{"compound": "tetragonal CuMg₃₀ZnO₃₂", "space_group": "P4/mmm, tetragonal", "method": "r²SCAN", "net moment [μB per atom]": 0.0}